Computed values

Crystal, Symmetry, Functional, Unit cell volume (24 atoms) [Å³], Volume per atom [Å³]
Ca4Ni3C5, No. 12, r2SCAN, 372.2, 15.51